crystal	symmetry	case	functional	remark	result
lithia	P42/mnm	hole carriers	r2SCAN + SOC	-	largest ratio of power factor to scattering time at 300 K 8.8 ×10¹⁰ W/(m K² s); largest ratio of power factor to scattering time at 600 K 22 ×10¹⁰ W/(m K² s); largest ratio of power factor to scattering time at 900 K 36 ×10¹⁰ W/(m K² s)
InAl2N3	P3m1	-3% uniaxial strain along [0001]	DD-RSH-CAM	-	calculated E_gap 2.95 eV
Fe2GaCl8	Cm	-	HSE06	-	calculated minimum direct energy gap 1.52 eV
lanthanum orthotantalate	I41/a	ε_biax = +3.6% in the (001) plane, all other strains zero	GGA-PBEsol	-	lowest ω_opt(Γ) (< 0 if imaginary) 77.71 cm^-1
MoRe3B4	P3m1	-	r²SCAN	-	magnetic moment per atom 0.00 μB per atom
LiCuZn2Ga2Si6S6	C2/m	-	r2SCAN+rVV10	-	area-weighted mean surface energy from the Wulff construction 0.61 J/m²; proportion of the equilibrium particle surface occupied by the dominant facet type 60 %; Wulff shape flatness 2.85; degree of elongation of the equilibrium particle shape 1.11; degree of sphericity of the equilibrium crystal habit 0.74; formation energy ΔEf for a 5 nm crystallite -0.479 eV/atom
YIrPtGe2	P4/nmm	-	r²SCAN	-	principal component of the electric field gradient at the yttrium site 2.41 ×10²¹ V/m²; quadrupole asymmetry parameter for yttrium 0.00
Bi2Mg4O9	P-3c1	-	HSE06	-	calculated minimum direct energy gap 2.85 eV; calculated band gap in the presence of spin-orbit coupling 2.87 eV
NiIrTeO6	P-31c	absolute temperature 300 K	r2SCAN+U	-	frequency ω at which the normalized cumulative κL reaches 50% 64 cm^-1; frequency ω at which the normalized cumulative κL reaches 90% 154 cm^-1
CaAg3Ge2	Immm	-	r²SCAN	-	cell volume per atom 19.9 A^3/atom
CuAl2AsSe2	I-4m2	-	LDA	-	incompressibility 78 GPa
C16H19OP	P21	-	r2SCAN+rVV10	-	formation energy relative to the convex hull 114 meV atom⁻¹; cohesive energy per atom 4.84 eV/atom; mass per unit volume 1.28 g cm⁻³
AgAl(Te0.104S0.896)2	I-42d	random solid solution	r2SCAN+rVV10	-	average Ag–Te nearest-neighbor distance 2.76 Å; average Ag–S nearest-neighbor distance 2.56 Å; average Al–Te nearest-neighbor distance 2.57 Å; average Al–S nearest-neighbor distance 2.26 Å
Ti3Cu3S8	R-3m	-	TASK	-	density of states N(E) averaged over approximately EF ± 0.4 eV 0.338 states/eV per atom
InAlPAs	R3m	-	MS2	-	calculated E_gap 1.72 eV
MgAuIn	-	(110) slab, around 9 angstroms thick, outermost gold swapped out for copper	vdW-DF3-opt1	-	calculated E_gap 0.00 eV
KLiSe	P4/nmm	-	r²SCAN	-	average on-site force constant of K 33 N/m; average on-site force constant of Li 40 N/m; average on-site force constant of Se 63 N/m
NiAlP	F-43m	-	PBEsol+DMFT	-	maximum dynamically screened moment of a d shell in the paramagnetic state 0.000 Bohr magnetons; maximum instantaneous local moment of a d shell 0.938 Bohr magnetons; m*/m_band 1.075
La2PdAs2	P63/mmc	-	r2SCAN+rVV10	-	single-crystal elastic constant C11 154 GPa; single-crystal elastic constant C12 75.4 GPa; single-crystal elastic constant C13 56.6 GPa; single-crystal elastic constant C33 124 GPa; single-crystal elastic constant C44 48.3 GPa
NaZnVO4	I-4	-	r²SCAN	-	calculated E_gap 3.56 eV
CsRb2InBr3Cl	Pm	biaxial ε∥ = -0.8%, (001) plane	GGA-PBEsol	-	mean clamped-ion dielectric constant 3.103; n_avg (long-wavelength limit, mean over directions) 1.762
CrP2O7	C2	-	r2SCAN+U	-	Cr 3d projected DOS at the Fermi level (states/eV per Cr atom) 0.31; P 3p projected DOS at the Fermi level (states/eV per P atom) 0.005; O 2p projected DOS at the Fermi level (states/eV per O atom) 0.049
La4YN5	I4	-	r²SCAN	-	incompressibility 124 GPa
2H-tungsten disulphide	-	Ru_W, defect formation energy minimized over growth conditions	r2SCAN+rVV10 with HSE06 band edges	-	defect formation energy E^f for a mid-gap Fermi level 2.37 eV
Fr2HoAgBr6	Fm-3m	-	r2SCAN+rVV10	-	conduction-band density-of-states effective mass 0.29 mₑ; effective density of states in the conduction band at 300 K 3.9e+18 cm⁻³; energy of the next conduction band above the lowest one 0.47 eV; effective hole mass 0.84 mₑ; valence-band density-of-states effective mass 6.9 mₑ; effective DOS Nv (T = 300 K) 4.6e+20 cm⁻³
In2S5	Cc	-	r²SCAN	-	Kurtz–Perry effective second-harmonic generation coefficient dKP 9.87 pm/V; maximum SHG coefficient d for parallel pump and harmonic polarizations 14.8 pm/V; Miller's delta 0.057 pm/V
BaCaFe4O7	Cc	double counting: fixed, bands: pbesol, kelvin: 600	PBEsol+DMFT at 600 K with a fixed double counting, paramagnetic	-	PM-state E_gap (DMFT) 0.0 eV; largest persistent on-site moment along one axis in the paramagnetic DMFT solution 4.04 Bohr magnetons; highest DMFT-calculated instantaneous local moment along the quantization axis 4.10 Bohr magnetons
LiRhCuSb	P4/nmm	-	GGA-PBEsol	-	mass per unit volume 8.52 g cm⁻³; DOS at the Fermi level 0.41 per eV per atom
Y3Cu3SiGe2	P-62m	-	optPBE-vdW	-	cell volume per atom 18.8 A^3/atom
Rb4CoBr6	Cc	-	r2SCAN+U+rVV10	-	formation energy relative to the convex hull 54 meV atom⁻¹; mass per unit volume 3.60 g cm⁻³
chalcopyrite AIS	I-42d	Ag_In	r2SCAN with HSE06 band edges	further charges may be stable	(-1/-2) charge transition level above the VBM 1.18 eV; (-1/-2) charge transition level below the CBM 0.28 eV
ScZrNiPt	F-43m	-	r²SCAN	-	number of electrons in occupied 3d states per Sc atom 1.8; centroid of the occupied Sc 3d PDOS (EF = 0) -2.76 eV; number of electrons in occupied 4d states per Zr atom 3.1; centroid of the occupied Zr 4d PDOS (EF = 0) -2.83 eV; number of electrons in occupied 3d states per Ni atom 8.9; centroid of the occupied Ni 3d PDOS (EF = 0) -1.95 eV